Compound  Space group  Functional  Result
RhIr₃Ga₄  P4/mmm  r²SCAN  imaginary part of the interband dielectric function at 3 eV 13; imaginary part of the interband dielectric function at 5 eV 6.1
NbCuGa  I4/mmm  r²SCAN  imaginary part of the interband dielectric function at 3 eV 19; imaginary part of the interband dielectric function at 5 eV 8.1
ZrTi₂InN  P4/mmm  r²SCAN  imaginary part of the interband dielectric function at 0.5 eV 56; imaginary part of the interband dielectric function at 0.75 eV 38; imaginary part of the interband dielectric function at 1 eV 29; imaginary part of the interband dielectric function at 1.25 eV 22; imaginary part of the interband dielectric function at 1.5 eV 19; imaginary part of the interband dielectric function at 2 eV 23
SrNiIn  Pnma  r²SCAN  imaginary part of the interband dielectric function at 3 eV 8.2; imaginary part of the interband dielectric function at 5 eV 3.5
Na₂Ba₃Pd  Cmmm  r²SCAN  imaginary part of the interband dielectric function at 3 eV 3.3; imaginary part of the interband dielectric function at 5 eV 1.6
HfTiRuIr  F4̄3m  r²SCAN  imaginary part of the interband dielectric function at 3 eV 21; imaginary part of the interband dielectric function at 5 eV 14
Nd₂Ru₃Ge₅  Ibam  r²SCAN  imaginary part of the interband dielectric function at 0.5 eV 41; imaginary part of the interband dielectric function at 0.75 eV 34; imaginary part of the interband dielectric function at 1 eV 28; imaginary part of the interband dielectric function at 1.25 eV 24; imaginary part of the interband dielectric function at 1.5 eV 18; imaginary part of the interband dielectric function at 2 eV 17
HfTiMnIn  P4mm  r²SCAN  imaginary part of the interband dielectric function at 0.5 eV 26; imaginary part of the interband dielectric function at 0.75 eV 42; imaginary part of the interband dielectric function at 1 eV 38; imaginary part of the interband dielectric function at 1.25 eV 28; imaginary part of the interband dielectric function at 1.5 eV 20; imaginary part of the interband dielectric function at 2 eV 21